With PET-OMat-S (machine-learned potential), we obtain for Ir5Si in Cmmm (on the lattice of Co5Si) a lowest optical phonon frequency at Γ (imaginary shown as negative) of 180.7 cm^-1.

With r2SCAN+rVV10, we obtain for KYMnS3 in Cmcm a nearest-neighbour bond length d(Mn–S) of 2.34 Å, a nearest-neighbour bond length d(Y–S) of 2.74 Å and a nearest-neighbour bond length d(K–S) of 3.21 Å.

Calculations on a neutral missing aluminum atom in hexagonal Al3 Cu1 Ge2 Zr3 in P-62m (27 atoms/cell) with r2SCAN+SOC yield a DOS near EF (about ±0.4 eV) of 0.474 states/eV per atom.

Calculations on tetragonal Ir2 La1 P1 Sn1 in P4/nmm with DFT-r2SCAN yield a 11 component of the elastic stiffness tensor in Voigt notation of 253 GPa, a 12 component of the elastic stiffness tensor in Voigt notation of 98.8 GPa, a 13 component of the elastic stiffness tensor in Voigt notation of 106 GPa, a 33 component of the elastic stiffness tensor in Voigt notation of 232 GPa, a 44 component of the elastic stiffness tensor in Voigt notation of 55.9 GPa and a 66 component of the elastic stiffness tensor in Voigt notation of 63.9 GPa.

With PBEsol+SOC, we obtain for hexagonal B2 Co3 Ho1 in P6/mmm ([11-20] axis strained uniaxially by +3%) (remark: doubtful: the cells may be in different spin or electronic states, so their differences needn't come from the stated change) a DOS near EF (about ±0.2 eV) of 1.167 states/eV per atom and a maximum on-site orbital magnetic moment (absolute value) of 3.954 Bohr magnetons.

With DFT-r2SCAN, we obtain for cubic Cu1 Mg1 Pd1 Si1 in F-43m a 11 component of the elastic stiffness tensor in Voigt notation of 148 GPa, a 12 component of the elastic stiffness tensor in Voigt notation of 120 GPa and a 44 component of the elastic stiffness tensor in Voigt notation of 49.7 GPa.

Calculations on monoclinic Ag1 O8 W2 Y1 in C2/m with DFT-r2SCAN yield a static dielectric constant of 15.5.

Calculations on a-(ZnO)0.663(MgO)0.232(Ga2O3)0.061(In2O3)0.044 with r2SCAN with HSE06's shift (remark: a learned potential made the glass) yield a RI at 633 nm of 1.955.

With r2SCAN + spin-orbit coupling, we obtain for hole transport in β-zinc diphosphide (remark: The undoped crystal's own electrons and holes change the coefficient by 10 μV/K or more up to 10¹⁸ per cm³ at 900 K, and the second set's often at heavier doping and lower temperature too. Those values hang on the gap, and on giving electrons and holes the same relaxation time. r2SCAN usually makes a gap too narrow. HSE06 gives these bands a gap of 1.45 eV) a Seebeck coefficient at 300 K and a carrier concentration of 1e+18 cm⁻³ of 502 μV/K, a Seebeck coefficient at 300 K and a carrier concentration of 1e+19 cm⁻³ of 306 μV/K, a Seebeck coefficient at 300 K and a carrier concentration of 1e+20 cm⁻³ of 124 μV/K and a Seebeck coefficient at 300 K and a carrier concentration of 1e+21 cm⁻³ of 34 μV/K.

With DD-RSH-CAM, we obtain for a missing magnesium atom in tetragonal Be1 Mg1 P4 Si2 in I-4 (remark: further charges may be stable) a (4+/3+) level relative to the valence band maximum of 0.36 eV, a (4+/3+) level's depth below the conduction band minimum of 1.73 eV, a (3+/2+) level relative to the valence band maximum of 0.44 eV, a (3+/2+) level's depth below the conduction band minimum of 1.65 eV, a (2+/0) level relative to the valence band maximum of 0.81 eV and a (2+/0) level's depth below the conduction band minimum of 1.28 eV.

With DFT-HSE06, we obtain for a nitrogen self-interstitial in rhombohedral thorium nitride fluoride (ThNF) in R-3m a (1+/0) level relative to the valence band maximum of 0.90 eV, a (1+/0) level's depth below the conduction band minimum of 2.38 eV, a (0/1-) level relative to the valence band maximum of 1.04 eV and a (0/1-) level's depth below the conduction band minimum of 2.25 eV.

Calculations on orthorhombic Ag2 Mg1 Se4 Te1 in Imma with DFT-r2SCAN yield a calculated electronic band gap of 0.00 eV.

With BLYP, we obtain for B2 VRu a DOS near EF (about ±0.4 eV) of 1.874 states/eV per atom.

Calculations on trigonal Al4 Co3 Ni5 in P3m1 with SevenNet-l3i5 (machine-learned potential) yield a lowest optical phonon frequency at Γ (imaginary shown as negative) of 76.14 cm^-1.

Calculations on Y3CuAl3Sn2 in P-62m with DFT-r2SCAN yield a bulk modulus K of 78 GPa.

Calculations on N on Te's site in CaAcAgTe3 in P21/m (site 2e at 0.57 0.25 0.34) with r2SCAN+rVV10 with HSE06 band edges yield a (1+/1-) level relative to the valence band maximum of 0.24 eV and a (1+/1-) level's depth below the conduction band minimum of 1.24 eV.

With DFT-HSE06, we obtain for Sn3Mn3Se2Te4 in P3m1 a DOS near EF (about ±0.4 eV) of 0.184 states/eV per atom, a near-EF spin polarization of 13.49 % and a maximum local spin moment of 4.489 Bohr magnetons.

Calculations on monoclinic Al2 Ga6 Sc1 in P21/c with DFT-r2SCAN yield an electronic DOS at the Fermi energy of 0.31 per eV per atom.

Calculations on orthorhombic Au1 Gd1 Sr1 Te3 in Cmcm with r2SCAN+rVV10 shifted to the HSE06 gap yield a calculated E_onset − Eg of 0.32 eV, a lowest photon energy with direct absorption coefficient α_dir ≥ 10 μm⁻¹ of 2.40 eV, a direct-transition absorption coefficient α(589 nm) of 5.3 per μm and an ideal solar cell efficiency for a 0.5 μm thick absorber with direct absorption only of 22.6 %.

Calculations on Pb(111) on an YVO4(110) substrate with r2SCAN+rVV10 (remark: this method failed a lab check: a work of adhesion's change between two substrates) yield a W_sep of 0.36 J/m2, a Wad (capped at 2γ_metal) of 0.36 J/m2 and a θc of 103 °.

Calculations on monoclinic Sb1 Se2 Te3 Y6 in C2/m with r2SCAN+rVV10 (remark: metallic, and in good metals electrons carry most of the heat) yield a B/G ratio of 2.01, a longitudinal wave velocity of 4.42 km s⁻¹, a S-wave velocity VS of 2.42 km s⁻¹, a mean sound speed of 2.69 km s⁻¹, a Debye temperature θD of 267 K and a minimum lattice thermal conductivity κ_min of 0.57 W/mK.

With DFT-r2SCAN, we obtain for NaAsP2S6 in P21 a calculated direct gap Eg^dir of 2.47 eV.

Calculations on orthorhombic As5 In7 Sb2 in Immm with DFT-r2SCAN yield a lattice parameter a of 4.068 Å, a b-axis length of 5.812 Å and a unit-cell edge length c of 28.98 Å.

Calculations on trigonal Ca1 O8 P2 Si1 in P-3 with r2SCAN + spin-orbit coupling yield a valence-band spin splitting of 0.00 meV, a linear spin-splitting coefficient for holes of 0.00 eV Å, a spin-orbit-induced spin splitting in the conduction band of 0.00 meV and a linear spin-splitting coefficient of the conduction band of 0.00 eV Å.